Computed values

rhombohedral BaTi2SnO6 (R3m) / r²SCANh / net magnetic moment: 0.00 μB per formula unit
CuVF4 (Cmmm) / r²SCAN+U (remark: the magnetic order is undecided) / total magnetic moment: 2.00 μB/formula unit
monoclinic MnFeIn2O6 (Pc) / r2SCAN / net moment per formula unit: 0.00 μB
TaCo4Ge5 (P4/mmm) / r²SCAN+SOC (remark: another spin order may be lower) / net moment per formula unit: 3.55 μB
LaCeTaO6 (P321) / r2SCAN / total spin moment: 0.00 μB per formula unit
Fe2CoNi4 (I4/mmm) / r2SCAN (remark: another spin order may be lower) / magnetic moment: 10.14 μB per formula unit
Hg2In4O2SeS4Cl2 (Pm) / r²SCAN+rVV10 / total magnetic moment: 0.00 μB/formula unit
MnCu2Hf2F14 (P1) / PBE+U (remark: another spin order may be lower) / magnetic moment: 6.8 μB/formula unit
PuSi (Pnma) / HSE06 / magnetic moment: 5.88 μB/formula unit
Ta4VMo3 (Pmmm) / r2SCAN / total spin moment per formula unit: 0.00 μB
cubic ZnO2 (Pa-3) / r²SCAN+rVV10 / net moment: 0.00 μB/formula unit
monoclinic AlVNb2O8 (Cm) / PBEsol (remark: another spin order may be lower) / total magnetic moment per formula unit: 2.00 μB
monoclinic La2ICl5 (Cm) / r²SCAN+rVV10 / total spin moment per formula unit: 0.00 μB
Zr4MoRuC2N2 (Pmma) / r2SCAN / total spin moment: 0.00 μB per formula unit
monoclinic LaMoO4 (C2/c) / r²SCAN+rVV10 / net moment: 0.00 μB/formula unit
Pb7Sb2F20 (C2/m) / r²SCAN+rVV10 / total magnetic moment: 0.00 μB/formula unit